Task: estimate the r²SCAN result for VTl3O4 (space group Imm2).
Answer: conventional cell volume 314.9 Å³ and number of formula units Z 2

Task: estimate the GGA-PBEsol result for Y5Rh2O12 (space group C2/m).
Answer: conventional cell volume 488.5 Å³, number of atoms in the cell 38 and volume per atom 12.86 Å³

Task: estimate the r²SCAN result for LaLuS3 (space group Pnma).
Answer: conventional cell volume 486.8 Å³, number of atoms in the cell 20 and volume per atom 24.34 Å³

Q: What does PET-OMat-S (machine-learned potential) give for Fe5Pt4Ni (space group Pmmm)?
A: The conventional cell volume is 128.8 Å³ and the number of formula units Z is 1.

Task: estimate the GGA-PBEsol result for Fe5Zr (space group F-43m).
Answer: conventional cell volume 304.2 Å³ and number of atoms in the cell 24

Q: What does r²SCAN give for AlAuAc2 (space group Fm-3m)?
A: The conventional cell volume is 496.0 Å³, the number of formula units Z is 4 and the volume per atom is 31.00 Å³.

Q: What does r²SCAN give for CrVNb2 (space group Cmmm)?
A: The conventional cell volume is 121.5 Å³ and the number of formula units Z is 2.

Task: estimate the MACE-MPA-0 (machine-learned potential) result for MnMg5Se2Te4 (space group Cm).
Answer: conventional cell volume 761.5 Å³ and number of formula units Z 2